r2SCAN meta-GGA gives Ba$_4$YCu$_3$O$_9$ (Pm$\bar{3}$n) a bulk modulus B of 117 GPa.
DFT (PBEsol) gives Nb2CSi (Imm2) (remark: doubtful: the cells may differ in a second way, such as a distortion that only some of them made, so their differences needn't come from the stated change) a density of electronic states g(E) within roughly 0.2 eV on either side of the Fermi level of 0.388 states/eV per atom, a Fermi velocity averaged over the Fermi surface of 2.692 10⁵ m/s, a Drude ħω_p (rms average over x, y and z) of 2.352 eV and a ρ$_{0λ}$ averaged over transport directions of 23.79 10⁻¹⁶ Ω m².